orthorhombic Zr3SiO (Cmcm, orthorhombic)
functional: anisotropic Eliashberg theory in r2SCAN
anisotropic Migdal–Eliashberg critical temperature T_c (r²SCAN, SOC-corrected where applicable): 0.0 K

ScCuSi (Pnma), spin-orbit: if heavy
functional: anisotropic Eliashberg theory in r2SCAN
anisotropic Migdal–Eliashberg critical temperature T_c (r²SCAN, SOC-corrected where applicable): 0.0 K